Simulation summary

vdW-DF3-opt2 predicts that TiMoSi3C5 (space group P3m1) (+2% biaxial strain in the (0001) plane) has a density of states N(E) averaged over approximately EF ± 0.2 eV of 0.339 states/eV per atom, an energy relative to the unstrained structure of 11.86 meV per atom and an average in-plane normal stress (+ tensile, − compressive) of 8.149 GPa. Stillinger-Weber (force field) gives rhombohedral Hg6S5Se (space group R3m) a lowest zone-center optical phonon frequency (negative if imaginary) of 25.41 cm⁻¹. r²SCAN+rVV10 gives amorphous Sn29In28Ga26Si17 oxide (remark: a learned potential made the glass) a mass density (ρ) of 5.50 g/cm3. r2SCAN meta-GGA predicts that tetragonal Zn7RhLa2 (space group P-4m2) has a 3d orbital population per Zn atom (occupied states) of 10 and a barycentre of the filled part of the Zn 3d band referenced to the Fermi energy of -7.33 eV. r2SCAN meta-GGA predicts that hexagonal CrTaP (space group P-62m) has an elastic shear modulus of 126 GPa, a Young's modulus of 317 GPa, a transverse contraction ratio of 0.26, a calculated density of 10.9 g/cm3, a hydrostatic bulk modulus of 216 GPa and an elastic anisotropy index Aᵁ of 0.37. r²SCAN+rVV10 gives trigonal SnLi2Cl6 (space group P-31m) an E above hull of 0.0 meV per atom, an E_coh of 3.27 eV atom⁻¹, a calculated density of 2.85 g/cm3 and an E_form (SOC) of -1.647 eV atom⁻¹. r²SCAN+rVV10 predicts that C11H21N3 (space group Cc) has an average QTAIM atomic volume of C of 8.7 Å^3, an average QTAIM atomic volume of H of 6.5 Å^3 and an average QTAIM atomic volume of N of 13.3 Å^3. r2SCAN meta-GGA predicts that tetragonal Mo2VTa (space group P4/mmm) has a R at λ = 450 nm of 56 %, a R at λ = 550 nm of 57 %, a R at λ = 633 nm of 55 % and a R at λ = 650 nm of 56 %. r²SCAN+rVV10 with HSE06 band edges gives a vertical GaSe/PtSeTe heterostructure of monolayers a CBM of GaSe relative to PtSeTe of 0.353 eV. r²SCAN+rVV10 predicts that Cs3Sn2Br4Cl3 (space group Immm) has an electric field gradient (EFG) Vzz at tin nuclei of 1.75 ×10²¹ V/m² and a quadrupole asymmetry parameter for tin of 0.75. an optimally tuned hybrid (PBE-based, with a spin-orbit correction) gives monoclinic TaScLuLiO6 (space group Pc) a calculated smallest vertical gap minus fundamental gap at the optimally tuned hybrid level of 0.00 eV. HSE06 hybrid DFT gives ScIn2AlN4 (space group Cmmm) (-2% uniaxial strain along [001]) a calculated VBM–CBM gap of 2.21 eV. r2SCAN meta-GGA gives orthorhombic Ti2Ba3O7 (space group Fmm2) a compression modulus of 101 GPa. GGA-PBEsol gives hexagonal silicon(IV) oxide (space group P6322) (uniaxially strained by +0.8% along [0001]) a lowest zone-center optical phonon frequency (negative if imaginary) of 15.99 cm⁻¹. r²SCAN+rVV10 gives a cubic CsH(100)/orthorhombic Ca2SnO4(101) junction an ideal work of separation (W_sep) of 0.63 J m-2, a minimum atom–atom distance between film and substrate of 1.89 Å and an interfacial dipole energy of -1.21 eV. r²SCAN+rVV10 predicts that Y4SnSb3 (space group Pm-3m) has a NN Y–Sb separation of 3.09 Å and a NN Y–Sn separation of 3.09 Å. r²SCAN-L predicts that tetragonal Sn2YCa (space group P4/mmm) has a volume per atom of 27.2 Å³/atom. r²SCAN+U gives Rb4LaNp3O12 (space group C2/m) a largest sphere-integrated spin magnetic moment of 1.68 μB. r²SCAN+U gives FeScF6 (space group Fm-3m) a Néel point of 7.2 K, a molecular-field ordering temperature of 9.8 K, a ΘCW of -12 K, a magnon bandwidth of 1.1 meV and a maximum spin wave speed c_max of 0.79 km/s. r2SCAN meta-GGA predicts that tetragonal In2Ti (space group P4/mmm) has a real part of the dielectric function at 633 nm of 5.6 and an imaginary dielectric function ε2(633 nm) of 17. r²SCAN+SOC predicts that Ga substituting for Al (next to 3 Ag and 9 Al) in AgAl (space group R-3m) (1 in 16) has a density of states N(E) averaged over approximately EF ± 0.4 eV of 0.257 states/eV per atom. r2SCAN meta-GGA gives orthorhombic Ta6Bi6SrBa2O27 (space group Immm) an average QTAIM atomic volume of Ba of 19.9 Å^3, an average QTAIM atomic volume of Sr of 15.2 Å^3, an average QTAIM atomic volume of Bi of 19.0 Å^3, an average QTAIM atomic volume of Ta of 9.0 Å^3 and an average QTAIM atomic volume of O of 13.0 Å^3. HSE06+SOC gives electrons in the conduction band of monoclinic indium metaphosphate (space group Cc) a Seebeck coefficient S at T = 900 K and doping concentration 1e+18 cm⁻³ of -569 μV/K, a Seebeck coefficient S at T = 900 K and doping concentration 1e+19 cm⁻³ of -372 μV/K and a Seebeck coefficient S at T = 900 K and doping concentration 1e+20 cm⁻³ of -185 μV/K. r2SCAN meta-GGA gives tetragonal YBaB12 (space group P4/mmm) a C11 of 454 GPa, a C12 of 24.1 GPa, a C13 of 22.5 GPa, a C33 of 450 GPa, a C44 of 72.4 GPa and a C66 of 84.7 GPa.